Within TASK, calcium titanium sulfide (CaTiS3) (space group No. 221) (remark: doubtful: so small a gap may close between the k-points) is found to have a threshold energy for strong absorption (10 per micrometer) of 1.112 eV, a R(589 nm) of 42.01 %, a real refractive index (589 nm) of 4.162, an imaginary refractive index (589 nm) of 1.436, a real refractive index (193 nm) of 1.215 and an imaginary refractive index (193 nm) of 1.331.
Within AMSET without the carriers' screening of phonons (r2SCAN's bands fitted to HSE06's, with spin-orbit coupling), TiFeRhAl (space group F-43m) (temperature: 300, bands: hse06, carriers: electrons, doping: 19) is found to have an AMSET-calculated electron mobility μe at 300 K of 130 cm²/Vs, an AMSET electron mobility along the second-best axis at 300 K of 130 cm²/Vs, a relative contribution of polar optical phonons to electron scattering in the pure crystal at 300 K of 72 %, a Fröhlich scattering rate for electrons in the pristine material at 300 K of 10.0 per ps, an electron mobility at n = 10¹⁹ cm⁻³ and 300 K (AMSET) of 92 cm²/Vs and a σ (AMSET, ne = 10¹⁹ cm⁻³, T = 300 K) of 147 S/cm.
Mo2MnB2 (space group P4/mbm) (double counting: fixed, kelvin: 600) was studied in PBEsol+DMFT at 600 K with a fixed double counting, paramagnetic, where its PM-state E_gap (DMFT) equals 0.0 eV, its long-time μ_loc (DMFT) equals 2.20 μ_B and its instantaneous local moment (DFT+DMFT) equals 2.72 μ_B.
Al2BiNaO6 (space group No. 146) was studied in TM, where its mean atomic volume equals 10.4 A^3/atom.
Si(110) contacted by Gd3Si5, with segregated Sc was studied in DFT-r2SCAN, where its energy per unit interface area equals 0.36 J/m².
RbK2Au3P2 (space group R-3m) was studied in r2SCAN+rVV10 shifted to the HSE06 gap, where its calculated absorption onset relative to the band gap equals 0.03 eV, its direct-transition absorption onset at α = 10 × 10⁴ cm⁻¹ equals 2.15 eV, its α at 589 nm (direct transitions only) equals 8.3 per μm and its limiting efficiency of a 0.5-micrometre-thick solar cell based on the direct absorption spectrum equals 28.4 %.
Be2CuGaTe4(101) surface (space group No. 121) was studied in r2SCAN+rVV10, where its surface formation energy equals 0.66 J/m².
Within r2SCAN+rVV10, C14H10S5 (space group P-1) is found to have a CBM effective mass of 2.20 m₀.
Hole transport in rhombohedral bismuth iodide was studied in r2SCAN with spin–orbit coupling, where its thermopower S with 1e+18 carriers/cm³ at 900 K equals 759 μV K⁻¹, its thermopower S with 1e+19 carriers/cm³ at 900 K equals 569 μV K⁻¹, its thermopower S with 1e+20 carriers/cm³ at 900 K equals 371 μV K⁻¹ and its thermopower S with 1e+21 carriers/cm³ at 900 K equals 174 μV K⁻¹.
CoNb2Ti (space group No. 44) (cell parameters taken from TiMo2Co) was studied in PBEsol+DMFT, where its calculated electronic band gap equals 0.00 eV.
Hole transport in In2S7Sn3 (space group No. 11) was studied in r2SCAN with spin–orbit coupling (remark: The undoped crystal's own electrons and holes change the coefficient by 10 μV/K or more up to 10¹⁸ per cm³ at 600 K and up to 10¹⁹ at 900 K, and the second set's often at heavier doping and lower temperature too. Those values hang on the gap, and on giving electrons and holes the same relaxation time. r2SCAN usually makes a gap too narrow. HSE06 gives these bands a gap of 1.02 eV), where its max. power factor/τ (T = 300 K) equals 5.1 ×10¹⁰ W/(m K² s), its max. power factor/τ (T = 600 K) equals 8.5 ×10¹⁰ W/(m K² s) and its max. power factor/τ (T = 900 K) equals 12 ×10¹⁰ W/(m K² s).
Within r2SCAN+rVV10, HgI6In2Na2 (space group No. 2) is found to have a mean Na Bader volume of 11.2 Å3, a mean Hg Bader volume of 37.2 Å3, a mean In Bader volume of 25.0 Å3 and a mean I Bader volume of 54.8 Å3.
Ba2InSbSe5 (space group No. 36) was studied in HSE06 with spin–orbit coupling, where its intrinsic carrier concentration at 900 K equals 9.5e+15 per cm³.
Rb2KWS4 (space group I-4) was studied in r2SCAN+rVV10, where its SOC-corrected cohesive energy equals 3.92 eV atom⁻¹.
CS3Te3Y8 (space group No. 166) was studied in r2SCAN+rVV10, where its elastic constant C11 equals 134 GPa, its elastic constant C12 equals 34.5 GPa, its elastic constant C13 equals 48.0 GPa, its elastic constant C33 equals 122 GPa, its elastic constant C44 equals 54.2 GPa and its elastic constant C14 equals -18.4 GPa.
CdCuTe3Zn(11-2) surface (space group No. 8) was studied in r2SCAN+rVV10, where its surface formation energy equals 0.51 J/m².
ThS2(100) [Pnma] contacted by MgPd(100) [Pm-3m] was studied in r2SCAN+rVV10 with HSE06 band edges (remark: this method failed a lab check: a barrier's change between two metals on one substrate), where its barrier height ΦBn equals -0.0157 eV and its barrier height ΦBp equals 1.66 eV.
Within DFT-HSE06, SrIr2B2 (space group Fddd) is found to have an electronic density of states near the Fermi level (within about 0.4 eV) of 0.122 states/eV per atom.
Within r2SCAN with spin–orbit coupling, O12Ti3Y4 (space group No. 2) is found to have an Eg (r2SCAN+SOC) of 3.26 eV.
strontianite (strontium carbonate) (space group No. 62) was studied in PBE+D3, where its elastic modulus C33 equals 102 GPa, its elastic modulus C44 equals 35.5 GPa and its elastic modulus C66 equals 25.3 GPa.
Mg4La4Zn3CdIn4 (space group P-43m) was studied in DFT-PBEsol, where its mean atomic volume equals 24.1 A^3/atom.
Within DFT-r2SCAN, Mg3MoN4(110) surface (space group No. 31) (Mg termination above N and Mg) is found to have an outward relaxation of surface Mg atoms relative to the slab center of -0.20 Å.
Within MACE-MPA-0 (machine-learned potential), Co3Ni2Pd2 (space group No. 12) is found to have a ΔHf of 0.05 eV atom⁻¹.
Within spin-polarised G0W0 from HSE06 (with r2SCAN+U's spin-orbit coupling added), Cd3Ni2SnO7 (space group R-3m) (start: HSE06) is found to have a QP band gap Eg (G0W0/HSE06, with SOC) of 2.20 eV, an exchange splitting of the conduction band minimum from G0W0 on top of HSE06 including spin-orbit coupling of 0.00 eV and an E(lowest empty d) − E_CBM (G₀W₀/HSE06 + SOC) of 2.46 eV.